First-principles data

Compound  Space group  Theory  Elastic Debye temperature [K]
monoclinic CoAs2 (cobalt diarsenide)  P2_1/c  r²SCAN  492.0
trigonal MgLaCuP2  P3m1  DFT-LDA  380.4
orthorhombic Li2CuBi  Cmcm  GGA-PBEsol  214.2
rhombohedral ordered NaSn0.5Ge0.5Br3  R3  GGA-PBEsol  124.7
tetragonal TaNbMoAl  P4mm  GGA-PBEsol  364.3
tetragonal Nb7W  I4/mmm  HSE  227.2
Y2PtN2  I4/mmm  GGA-PBEsol  434.6
tetragonal Li2AcBSe4  I-42m  GGA-PBEsol  274.1
monoclinic K2SnSeTe  P2_1/m  GGA-PBEsol  139.9
marcasite osmium dinitride  -  r²SCAN  674.2
BaCa3Se4  P4/mmm  AM05  284.5
rhombohedral ordered Cs0.5Rb0.5BrF2  R-3m  GGA-PBEsol  140.2